Calculated properties

| crystal | symmetry | system | functional | mean surface energy [J/m²] | mean tensile surface stress averaged over directions [N/m] |
|---|---|---|---|---|---|
| Mn1 P4 Si4 | P1 | (001) surface plane, terminated by Si over P, Si and P and, on the other side, terminated by P over Si, P and Mn | r²SCAN | 1.22 | 1.3 |